r2SCAN run on CrNi₉Ge₂ (#123) (remark: the magnetic order is undecided) finished: magnetic moment = 1.9 μB per formula unit
r2SCAN+rVV10 run on PbBiTeI3 (P-4m2) finished: magnetic moment = 0.00 μB per formula unit
r2SCAN run on WMo3N6 (P63/mcm) finished: magnetic moment = 0.00 μB per formula unit
PBEsol+U run on MgV2O5 (Cmcm) (remark: other calculations of this phase find no net moment) finished: magnetic moment = 2.0 μB per formula unit
PBE run on HfSi (Pm-3m) finished: magnetic moment = 0.00 μB per formula unit
r2SCAN run on Cr₃TeSe₃ (#176) finished: magnetic moment = 10.00 μB per formula unit
r2SCAN run on Y₆Ni₂Ge (#71) finished: magnetic moment = 0.14 μB per formula unit
r2SCAN+rVV10 run on CdNiBr₄ (#166) (remark: the magnetic order is undecided) finished: magnetic moment = 2.00 μB per formula unit